DFT results

CuFeSi2N4 (#7); r2SCAN+rVV10; unit-cell volume (16 atoms) 161.9 Å³
TeSeO4 (#2); rev-vdW-DF2; unit-cell volume (24 atoms) 371.2 Å³; volume per atom 15.46 Å³
Mo5RhAl2 (#115); DFT-PBEsol; unit-cell volume 117.9 Å³; number of formula units Z 1
FeNi6Al (P4/mmm); DFT-PBEsol; unit-cell volume 85.90 Å³; number of formula units Z 1
NbVO5 (P4/nmm); PET-MAD-S 1.6 (machine-learned potential); unit-cell volume (Z = 2) 189.3 Å³
Ba4NiSbO8 (Cmmm); SevenNet-0 (machine-learned potential); unit-cell volume 462.3 Å³; number of formula units Z 2
RbKN6 (#97); MACE-MPA-0 (machine-learned potential); unit-cell volume 299.4 Å³; number of formula units Z 2
hafnium titanate (#13); DFT-PBEsol (remark: doubtful: the cells may differ in a second way, such as a distortion that only some of them made, so their differences needn't come from the stated change); unit-cell volume 129.9 Å³; number of atoms in the cell 12
SbIn (#12); PET-OMAD-S (machine-learned potential); unit-cell volume (4 atoms) 104.7 Å³
Ba3Au3Ag2 (Cmcm); r2SCAN+D3(BJ)-ATM; unit-cell volume (32 atoms) 924.9 Å³
SrPb (#63); DFT-PBEsol; unit-cell volume (8 atoms) 283.3 Å³; volume per atom 35.41 Å³
InGaSb2 (#156); DFT-PBEsol; unit-cell volume 126.3 Å³; number of formula units Z 1
Ge2BiGaTe5 (P3m1); DFT (LDA); unit-cell volume 242.6 Å³; number of formula units Z 1
Hf3Rh4Al8 (#225); DFT-r2SCAN; unit-cell volume (Z = 8) 1867 Å³
HgZn3Ga2Al2As4S4 (#1); DFT-r2SCAN; unit-cell volume 350.2 Å³; number of atoms in the cell 16
Au5Ge2As3 (Pnma); r2SCAN+rVV10; unit-cell volume 810.8 Å³; number of atoms in the cell 40
CSi3 (#156); PET-OMAD-S (machine-learned potential); unit-cell volume (4 atoms) 57.99 Å³
SnSSe (#36); rev-vdW-DF2; unit-cell volume 297.5 Å³; number of formula units Z 4
K2NpHfS4 (P2/m); DFT-r2SCAN; unit-cell volume 196.8 Å³; number of formula units Z 1
Pd7Pt3 (#12); DFT-r2SCAN; unit-cell volume (20 atoms) 300.6 Å³; volume per atom 15.03 Å³
Nb8Si (#123); DFT-r2SCAN; unit-cell volume 632.5 Å³; number of atoms in the cell 36; volume per atom 17.57 Å³
K2NaTiOF5 (#107); AM05; unit-cell volume 299.6 Å³; number of atoms in the cell 20
SiC (R-3m); DFT (LDA); unit-cell volume (hexagonal axes, Z = 6) 128.4 Å³
rock-salt HfC (Fm-3m); r2SCAN+rVV10; unit-cell volume (Z = 4) 99.28 Å³; volume per atom 12.41 Å³